Computed values

β-potassium bismuth sulfide | DFT-r2SCAN | unit-cell volume (hexagonal axes, Z = 3) 327.5 Å³ | volume per atom 27.29 Å³
BaTiTe3 (P63/mmc) | DFT-PBE | volume of the unit cell (Z = 2) 323.4 Å³
NiGe3F6 (P3m1) | r2SCAN+U | cell volume (Z = 1) 210.3 Å³
delta-lithium aluminum oxide | DFT (LDA) | cell volume 122.9 Å³ | number of atoms in the cell 16
YAu$_2$Si$_2$ (I4/mmm) | HISS | cell volume V 181.9 Å³ | number of formula units Z 2
Ta3W4Mo2 (P-3m1) | DFT-PBEsol | unit cell volume 145.3 Å³ | number of formula units Z 1
Ca$_3$Ni$_2$O$_5$ (Cmmm) | DFT-r2SCAN | unit cell volume (20 atoms) 233.4 Å³
HfSn$_3$Se$_8$ (Cm) | PBE+D3(BJ) | unit-cell volume (Z = 2) 610.4 Å³